Calculated properties

Crystal; Space group; Theory; Remark; Result
CaBi4O9; P2/c; r²SCAN+SOC; The undoped crystal's own electrons and holes change the coefficient by 10 μV/K or more up to 10¹⁸ per cm³ at 900 K, and the second set's often at heavier doping and lower temperature too. Those values hang on the gap, and on giving electrons and holes the same relaxation time. r2SCAN usually makes a gap too narrow. HSE06 gives these bands a gap of 2.13 eV; "undoped Seebeck coefficient (best conducting, 900 K) -207 μV/K; undoped Seebeck coefficient (second, 900 K) -723 μV/K"
CaCuSb; P63/mmc; r²SCAN+SOC; The undoped crystal's own electrons and holes change the coefficient by 10 μV/K or more up to 10¹⁹ per cm³ at 300 K, up to 10²⁰ at 600 K and up to 10²⁰ at 900 K, and the second set's often at heavier doping and lower temperature too. Those values, of which some even have their sign reversed, hang on the overlap, and on giving electrons and holes the same relaxation time. r2SCAN can close a real gap. HSE06 gives these bands a gap of 0.11 eV; "undoped Seebeck coefficient (a, 300 K) -33 μV/K; undoped Seebeck coefficient (a, 600 K) -10 μV/K; undoped Seebeck coefficient (c, 300 K) -117 μV/K; undoped Seebeck coefficient (c, 600 K) -123 μV/K; undoped Seebeck coefficient (c, 900 K) -132 μV/K"
ordered Cd0.25Zn0.75Te; P-43m; HSE06+SOC; -; undoped Seebeck coefficient (900 K) -573 μV/K
In2GeS4; C2/m; HSE06+SOC; -; "undoped Seebeck coefficient (best conducting, 600 K) -114 μV/K; undoped Seebeck coefficient (best conducting, 900 K) -42 μV/K; undoped Seebeck coefficient (second, 600 K) 88 μV/K; undoped Seebeck coefficient (second, 900 K) 57 μV/K; undoped Seebeck coefficient (third, 600 K) -779 μV/K; undoped Seebeck coefficient (third, 900 K) -548 μV/K"